Computed values

[DFT-r2SCAN] N_(Ge,Si) at the CoSi2(001)/Si0.5Ge0.5(001) interface, areal density 0.81 × 10¹⁴ cm⁻² (remark: another sort of site lies lower; an idealized interface; this method failed its lab check): shift of the electron barrier (doped less clean) = 0.01 eV
[DFT-r2SCAN] CoSi2(001)/Si(001) interface with 1/2 ML of Co and Bi substituted for Si, areal density 1.69 × 10¹⁴ cm⁻² (remark: an idealized interface; this method failed its lab check): shift of the electron barrier (doped less clean) = -0.02 eV
[DFT-r2SCAN] Al substituting for Si at the Mo(110)/4H-SiC(0001) interface, areal density 0.61 × 10¹⁴ cm⁻² (remark: an idealized interface; this method failed its lab check on Si and Ge): shift of the electron barrier (doped less clean) = 0.23 eV
[DFT-HSE06] Sb in place of Si at the interface of C49-TiSi2(131) on Si(111), 1.3×10¹⁴ per cm² (remark: an idealized interface; the same calculation in r2SCAN failed its lab check): shift of the electron barrier (doped less clean) = -0.20 eV